formula & space group & system & functional & result & experimental value \\
\hline
Ti$_2$P & P$\bar{6}$2m, #189 & - & DFT-PBE & D$_{calc}$ 4.741 g/cm3; avg. NN distance r$_{NN}$ 2.526 Å; a 6.620 Å; unit cell dimension c 3.507 Å; average distance from the Ti site to its first coordination shell 2.713 Å & a = 6.715, c = 3.462 Å (Fe2P type); Ti2P (phase not stated): density 4.67 g/cm³ (X-ray) \\
LiDyS$_2$ & R$\bar{3}$m, #166 & - & vdW-DF3-opt2 & D$_{calc}$ 4.86 g/cm3; E$_{hull}$ (compound itself excluded from the hull) 27 meV atom⁻¹ & - \\
Ni2O3 & R-3c & - & DFT-r2SCAN & formation energy -0.88 eV/atom & Ni2O3 (phase not stated): formation enthalpy -490 kJ/mol (298 K) \\
ICl & P2$_1$/c, #14 & - & strained cells' levels (r²SCAN, without spin-orbit coupling) & hole deformation potential 0.8 eV & - \\
Ba$_3$HfS$_5$ & I4/mcm, #140 & - & r²SCAN+rVV10 & calculated Kane parameter E$_p$ for the transition across the lowest direct bandgap 3.67 eV & - \\
antifluorite Na2Se & Fm-3m & +1% biaxial strain in the (001) plane & PBEsol on HSE06 bands + spin-orbit coupling & orientation-averaged electron mobility at room temperature 97.33 cm²/Vs; average electron mobility in the strained plane at room temperature 98.06 cm²/Vs; out-of-plane electron mobility at room temperature under in-plane strain 95.89 cm²/Vs & - \\
Ti$_2$AlB$_6$ & P6/mmm, #191 & - & DFT-PBE & total magnetic moment per atom 0.00 μB per atom & - \\
UNpO$_6$ & Fm$\bar{3}$m, #225 & - & DFT-r2SCAN & D$_{calc}$ 6.78 g/cm3; cohesive energy 6.44 eV/atom & - \\
Hf$_2$TcOs & Fm$\bar{3}$m, #225 & (111) slab & DFT-r2SCAN & surface formation energy 2.95 J m-2 & - \\
MgHgZnTe$_3$ & P3m1, #156 & - & PET-OMAD-S (machine-learned potential) & lowest zone-centre optic mode frequency (negative when imaginary) 17.91 cm^-1 & - \\
Te4O9 & R-3 & - & r²SCAN+rVV10 & formation energy -1.10 eV/atom & - \\
LiMn$_2$As$_2$ & I4/mmm, #139 & - & DFT-r2SCAN & formation energy -0.48 eV/atom & - \\
La2SbCl2 & R-3m & - & vdW-DF3-opt2 & total magnetic moment per atom 0.00 μB per atom & - \\
tetragonal double perovskite Sr$_2$CoIrO$_6$ & - & - & DFT-r2SCAN & D$_{calc}$ 7.21 g/cm3; cohesive energy 5.21 eV/atom; N(E$_F$) 0.305 per eV per atom & - \\
Be4MnN4F & I-4 & - & DFT-HSE06 & calculated direct band gap 2.97 eV & - \\
CsAlCrF$_7$ & Cmcm, #63 & - & a learned potential, harmonic, on a structure that the potential relaxed and DFT didn't & lowest Γ-point optical phonon frequency from a machine-learned potential (negative if imaginary) 38 cm^-1; highest zone-centre mode wavenumber from an ML force field neglecting LO/TO splitting 715 cm^-1; lowest cell-doubling zone-boundary phonon frequency (MLIP, imaginary modes shown as negative) -88 cm^-1; frequency of the most unstable phonon mode with a machine-learned interatomic potential (negative, or 0 if all modes are stable) -88 cm^-1; highest phonon frequency from a machine-learned interatomic potential 736 cm^-1 & - \\